PBEsol gives alpha′-Ag3In (Pm-3m) (-1% biaxial strain in the (001) plane) (remark: doubtful: the k-mesh, or the interpolation on it, may be too coarse) a lowest optical phonon at the zone centre (negative if imaginary) of 91.75 cm⁻¹, a resistivity from phonons at 300 K (in the basal plane) of 5.304 μΩ cm, a resistivity from phonons at 300 K (along c) of 5.125 μΩ cm, an electron-phonon coupling constant λ of 0.312 and an electrons' mean free path at 300 K of 18.20 nm.
PBEsol gives GaAl2N3 (I4/mmm) (-2.25% biaxial strain in the (100) plane) a lattice constant c of 12.07 Å, a density of 5.476 g/cm³, a mean distance to the nearest neighbour of 1.992 Å, a shortest distance from Ga to its first shell of neighbours of 2.041 Å, a longest distance from Ga to its first shell of neighbours of 2.043 Å and a strain normal to the (100) plane of 0.859 %.
r²SCAN predicts that LiNb₂O₄ (P-3m1) has a formation energy of -2.53 eV per atom.
r²SCAN gives NiFeF₆ (R-3) a volume of 11.6 Å³ per atom.
PBEsol predicts that CaMg₂As₂ (P-3m1) (remark: without LO-TO splitting) has a highest zone-center phonon frequency of 278 cm⁻¹.
PBEsol predicts that Li3Sn (Fm-3m) (wavelength: 555, thickness: 10) has a redness a* of 24, a yellowness b* of -44, a chroma C* of 50, a share of sunlight that a flat surface absorbs of 35 %, a transmittance of daylight through a film 10 nm thick of 86 % and a width of the hyperbolic range of photon energy of 0.00 eV.
r²SCAN+rVV10 gives K2Li2Be3F10 (P2/c) a lowest optical vibration at Γ of 37 cm⁻¹.
r²SCAN+rVV10 gives K₂PdAs₂ (Cmcm) a formation energy of -0.61 eV per atom.